Computed values

UHfS$_{4}$ (Imma, orthorhombic); r2SCAN+rVV10; plasma energy: 0.59 eV; rms electron group velocity at E$_{F}$: 1.39 ×10⁵ m/s; λ × ρ$_{0}$: 214 ×10⁻¹⁶ Ω m²; ħω_p,min: 0.38 eV; ħω_p (max): 0.84 eV; ρλ along the most favorable axis: 106 ×10⁻¹⁶ Ω m²
SnTe$_{2}$Se (Cmcm, orthorhombic); r2SCAN+rVV10; plasma energy: 3.66 eV; rms electron group velocity at E$_{F}$: 6.25 ×10⁵ m/s; λ × ρ$_{0}$: 25.7 ×10⁻¹⁶ Ω m²; ħω_p,min: 1.28 eV; ħω_p (max): 4.63 eV; ρλ along the most favorable axis: 16.7 ×10⁻¹⁶ Ω m²